Simulation summary

Calculations on HfZr$_3$N$_4$ (P4/mmm) with DFT (r2SCAN) yield a bulk elastic modulus of 267 GPa.

With DFT (PBE), we obtain for Mg2Cu3Zn (R-3m) a ρ of 5.63 g/cc, a ΔE vs. competing phases of -9 meV/atom, a cohesion energy of 2.63 eV atom⁻¹ and a total DOS at the Fermi energy of 0.39 per eV per atom.

Calculations on Hg2MoO4 (I222) with r²SCAN+D4 yield a volume of 18.1 Å^3/atom.

Calculations on NdRu3B2 (P6/mmm) with DFT (r2SCAN) (remark: 4f levels left out) yield a theoretical band gap of 0.00 eV.

With DFT (PBEsol), we obtain for beta′-AgCd a lattice parameter along the a axis of 3.310 Å, a ρ of 10.09 g/cc and a mean distance to the closest neighbouring atom of 2.867 Å. Experimentally, AgCd (Pm-3m) has a = 3.332 Å (β' (B2), stable below 210 °C).

Calculations on NaVTe$_2$ (P$\bar{3}$m1) with DFT (PBE) yield a formation energy from the elements of -0.54 eV atom⁻¹.

Calculations on Be$_2$TeSe (P$\bar{4}$m2) with PET-OMAD-S+D3(BJ) (machine-learned potential) yield a volume of 18.8 Å^3/atom.

Calculations on Ta$_3$Te$_2$ (P4/nmm) with r²SCAN+rVV10 yield a magnetic moment per atom of 0.00 μB per atom.

Calculations on L10 Ni$_2$FeGa (I4/mmm) with DFT (PBE) yield a ρ of 8.52 g/cc, a ΔE vs. competing phases of 40 meV/atom, a cohesion energy of 4.48 eV atom⁻¹ and a total DOS at the Fermi energy of 0.66 per eV per atom.

Calculations on TaOsSb (Pnma) with DFT (r2SCAN) yield a formation energy from the elements of 0.21 eV atom⁻¹.

With PET-OMAD-S+D3(BJ) (machine-learned potential), we obtain for a free-standing 2D crystal of InGaSeTe (two layers, parallel, Se over Te) a bilayer binding energy of 0.332 J/m².

Calculations on CaMg$_7$Pd (P312) with DFT (r2SCAN) yield a magnetic moment per atom of 0.00 μB per atom.

Calculations on the (100) surface of PbSiO4 (I41/amd) with r²SCAN+rVV10 yield a surface ionization potential (semilocal DFT) of 8.22 eV and an E$_{vac}$ − E$_{CBM}$ (semilocal DFT) of 7.24 eV.

With r²SCAN+rVV10, we obtain for cassiterite (SnO$_2$) (remark: or more) an energy of the next band above the CBM at the same k-point, relative to the CBM of 5.00 eV.

With DFT (r2SCAN), we obtain for Rb$_2$PdTeO$_5$ (Imma) a formation energy from the elements of -1.23 eV atom⁻¹.

Calculations on PbGe5Te6 (P3m1) with r²SCAN+rVV10 yield a volume of 28.2 Å^3/atom.

With DFT (r2SCAN), we obtain for KNi$_3$In$_5$ (P6/mmm) a formation energy from the elements of -0.20 eV atom⁻¹.

With DFT (PBEsol), we obtain for YGa$_2$ (P6/mmm) a magnetic moment per atom of 0.00 μB per atom.

Calculations on LiAlSe2 (I-42d) with DFT (r2SCAN) yield an electronic part of the relative permittivity at the r²SCAN level of 4.58.

With DFT (r2SCAN), we obtain for Lu$_4$MnS$_7$ (Cm) a ρ of 6.50 g/cc, a ΔE vs. competing phases of 48 meV/atom and a cohesion energy of 5.51 eV atom⁻¹.

With DFT (PBEsol), we obtain for Li$_2$PdO$_2$ (Immm) (-2.25% uniaxial strain along [010], other dimensions held) an electron band mass of 0.82 mₑ.

With DFT (PBEsol), we obtain for Ca$_2$Pd$_3$Zn (R$\bar{3}$m) a magnetic moment per atom of 0.00 μB per atom.

Calculations on RhIrBeB2 (P4/nmm) with hybrid DFT (HSE06) yield a ρ of 11.16 g/cc.

Calculations on TiTaCu$_2$ (P$\bar{6}$m2) with SevenNet-0 (machine-learned potential) yield a formation energy from the elements of 0.17 eV atom⁻¹.